Simulation summary

r2SCAN run on AgZn2GaO4 [I-42m] finished: cell volume (Z = 2) = 202.5 Å³
EDIP (force field) run on Si-XII (remark: doubtful: it relaxed to a cell whose proportions differ from the given one's by over 8%) finished: volume of the unit cell (hexagonal axes) = 444.1 Å³, number of atoms in the cell = 24
r2SCAN run on SrCa2Mg2In2 [R-3m] finished: unit cell volume (hexagonal axes, Z = 3) = 657.7 Å³, volume per atom = 31.32 Å³
PET-MAD-S 1.6 (machine-learned potential) run on YNi2B2C [I4/mmm] finished: unit cell volume (Z = 2) = 129.8 Å³